Calculated properties

| crystal | symmetry | case | method | remark | result |
|---|---|---|---|---|---|
| PbHfS3 | Pnma | - | HSE06+SOC | - | intrinsic Seebeck coefficient at 900 K -228 μV/K |
| Cs3GaU3S8 | R-3m | - | r2SCAN+rVV10 shifted to the HSE06 gap | - | theoretical E_onset − Eg 0.09 eV; E_onset (direct absorption, α = 10/μm) 1.41 eV; direct-transition absorption coefficient α(589 nm) 9.5 per μm; ideal solar conversion efficiency of a 0.5 micron thick PV cell without phonon-assisted absorption 30.7 % |
| trigonal PbRuTeO6 | P312, #149 | 2.5 GPa | PBEsol | - | lowest ω_opt(Γ) (< 0 if imaginary) 88.95 cm⁻¹ |
| tetragonal Ca2LuCo7P3 | I-4m2, #119 | - | MACE-MPA-0 (machine-learned potential) | - | elastic constant C44 48.45 GPa; Hill-averaged Poisson ratio 0.337; polycrystalline longitudinal elastic wave velocity vl 5.422 km/s; transverse sound velocity vt of the polycrystalline aggregate 2.688 km/s; Debye temperature ΘD from the average sound velocity 368.4 K |
| tetragonal MoRe2As7 | I4/mmm, #139 | - | r2SCAN+rVV10 | - | magnetic moment per atom 0.0 μB/atom |
| monoclinic Ti3TaNb | C2/m, #12 | - | r2SCAN | - | elastic tensor component C44 39.0 GPa; elastic tensor component C55 37.5 GPa; elastic tensor component C66 55.1 GPa; elastic tensor component C15 1.1 GPa; elastic tensor component C25 16.3 GPa; elastic tensor component C35 3.9 GPa |
| orthorhombic InGa2As3 | Imm2, #44 | - | PBEsol | without LO-TO splitting | highest Γ-point phonon frequency 258 cm⁻¹ |
| wurtz-stannite copper zinc silicon sulfide | - | S-site F, 2a site, fractional coordinates 0, 0.36, 0.87, growth limit where the defect forms most readily | r2SCAN with HSE06 band edges | - | formation energy in the +1 charge state with the Fermi level at the valence band maximum 0.54 eV; formation energy in the 0 charge state with the Fermi level at the valence band maximum 3.17 eV; formation energy in the -1 charge state with the Fermi level at the valence band maximum 4.18 eV |
| monoclinic C12H14CuN4O4 | P21, #4 | - | HSE06 | - | largest absolute integrated magnetization in any Cu atomic sphere 0.72 μB |
| TiCo2Pt | P4/mmm | - | r2SCAN | - | d ln M/d ln V 1.51; bulk modulus of elasticity 195 GPa |
| Rb2BaAs2O6 | C2/m | - | r2SCAN | - | electron m* at 2° relative to the c axis 0.81 mₑ; electron effective mass along b 0.91 mₑ; effective electron mass at 2° to the a* axis 1.7 mₑ |
| orthorhombic Ba2OIF | Cmme, #67 | - | r2SCAN+rVV10 | - | splitting of the top two valence bands 0.05 eV |